Calculated properties

Within DFT (r2SCAN), tetragonal V₆Zn₂N (P4/mmm) is found to have a unit cell volume (9 atoms) of 111.9 Å³.
Within LAK, cubic SrTiO3 (Pm-3m) is found to have a unit-cell volume of 61.28 Å³, a number of atoms in the cell of 5 and a volume per atom of 12.26 Å³.
tetragonal Sc₂FeAlC (P4/mmm) was studied in DFT (r2SCAN), where its unit cell volume (5 atoms) equals 77.65 Å³.
orthorhombic VAuB (Cmcm) was studied in DFT (r2SCAN), where its unit cell volume equals 142.6 Å³, its number of atoms in the cell equals 12 and its volume per atom equals 11.88 Å³.
orthorhombic Ca₃AtCl₅ (Cmmm) was studied in r²SCAN+rVV10, where its conventional cell volume (36 atoms) equals 1093 Å³.
CuAlSnTe4 (I-4) was studied in DFT (r2SCAN), where its conventional cell volume (14 atoms) equals 444.4 Å³ and its volume per atom equals 31.74 Å³.
Within DFT-LDA, hexagonal NaPbBi (P-6m2) is found to have a volume of the unit cell (Z = 1) of 86.94 Å³.
Within DFT (r2SCAN), TmY7Ac8O24 (P-1) is found to have a volume of the unit cell of 637.2 Å³, a number of formula units Z of 1 and a volume per atom of 15.93 Å³.